DFT results

## Cu(IO3)2 in P21, (10-1) surface, ending in O (out of IO) over O, I (out of IO) and IO, from the bulk band edges
r²SCAN results
surface ionization energy: 6.75 eV

## La2RuCu3 in Cm
r²SCAN results
electronic DOS at the Fermi energy: 0.42 per eV per atom

## Ba2SrAs4 in Fdd2, substitutional Te impurity at the As site, 16b site (0.09, 0.33, 1.0)
r²SCAN+rVV10 with HSE06 band edges results
transition level ε(+/0) measured from the VBM: 0.56 eV
transition level ε(+/0) measured down from the CBM: 0.62 eV
transition level ε(0/−) measured from the VBM: 0.84 eV
transition level ε(0/−) measured down from the CBM: 0.34 eV

## Sr3HfTiO7 in I4mm
MACE-MPA-0+D3(BJ) (machine-learned potential) results
ΔEf: -3.41 eV atom⁻¹

## Mg2CuAl in P4mm
r²SCAN results
CIELAB lightness: 92
CIELAB a*: 1
b* (CIELAB color): 0.00
CIELAB chroma: 1

## VCu3 in Pm-3m
r²SCAN results
bulk modulus B: 143 GPa

## Sr2ScNbO6 in P2_1/c, (010) surface, outermost layer 2 O, subsurface Sr2ScNbO2, from the bulk band edges
r²SCAN results
E_vac − E_CBM: 3.06 eV

## SrLaTi2O6 in Pc
r²SCAN+U results
energy above the convex hull: 4 meV atom⁻¹
calculated density: 5.68 g/cm^3